Computed values

TPSS run on monoclinic In₃NPAs (Cm, No. 8) finished: cell volume V (12 atoms) = 277.7 Å³
DFT-PBEsol run on Si3Ni2 (I4/mmm) finished: cell volume V = 119.2 Å³, number of formula units Z = 2, volume per atom = 11.92 Å³